{"compound": "Li2YPuO6", "space_group": "R-3", "method": "DFT (r2SCAN)", "magnetization M [μ_B/atom]": 0.00}
{"compound": "A15 Fe", "space_group": "Pm-3n", "method": "hybrid DFT (HSE06)", "magnetization M [μ_B/atom]": 2.97, "measured": "Fe (bcc, Im-3m): saturation moment per atom = 2.219 μB (extrapolated to 0 K)"}
{"compound": "Ta5V5Ge6", "space_group": "No. 38", "method": "DFT (r2SCAN)", "magnetization M [μ_B/atom]": 0.00}
{"compound": "Fe4Ni5", "space_group": "I4/mmm", "method": "DFT (r2SCAN)", "magnetization M [μ_B/atom]": 1.73}
{"compound": "CoAlF6", "space_group": "No. 2", "method": "r2SCAN+U", "magnetization M [μ_B/atom]": 0.00}
{"compound": "FePdNi4", "space_group": "No. 12", "method": "DFT (PBEsol)", "magnetization M [μ_B/atom]": 0.93}
{"compound": "Ge4Ir4O5", "space_group": "No. 2", "method": "DFT (r2SCAN)", "remark": "the magnetic order is undecided", "magnetization M [μ_B/atom]": 0.05}
{"compound": "InAl4Bi2Sb3", "space_group": "No. 5", "method": "HSE06+D3", "magnetization M [μ_B/atom]": 0.00}
{"compound": "NbFeRhGa", "space_group": "No. 216", "method": "DFT (r2SCAN)", "magnetization M [μ_B/atom]": 0.00}
{"compound": "(001)-oriented CrSbS3 surface", "space_group": "No. 62", "system": "film 6.3 angstroms in thickness", "method": "DFT-LDA", "magnetization M [μ_B/atom]": 0.60}
{"compound": "Cu2VO5", "space_group": "No. 14", "method": "DFT (r2SCAN)", "magnetization M [μ_B/atom]": 0.00}
{"compound": "PdB", "space_group": "No. 10", "method": "DFT (r2SCAN)", "magnetization M [μ_B/atom]": 0.00}
{"compound": "As2TeSe2", "space_group": "R3m", "method": "r2SCAN+rVV10", "magnetization M [μ_B/atom]": 0.00}
{"compound": "VRhIrZn", "space_group": "No. 216", "method": "DFT (r2SCAN)", "magnetization M [μ_B/atom]": 0.25}
{"compound": "TmS", "space_group": "Fm-3m", "method": "DFT (r2SCAN)", "remark": "4f moments left out", "magnetization M [μ_B/atom]": 0.00}
{"compound": "Pb8Zr7TcO23F", "space_group": "No. 1", "method": "DFT (r2SCAN)", "remark": "the magnetic order is undecided", "magnetization M [μ_B/atom]": 0.05}